First-principles data

* ordered Sc0.25Al0.75N in Cm, Zr substituting for Sc (Zr_Sc): HSE06 (remark: further charges may be stable) transition level ε(+1/0) measured from the VBM 4.35 eV, donor ionization energy (+1/0) 0.68 eV
* C20H44Li2N4 in P-1, N vacancy defect (v_N): HSE06 (remark: further charges may be stable) transition level ε(+1/−1) measured from the VBM 2.86 eV, transition level ε(+1/−1) measured down from the CBM 1.48 eV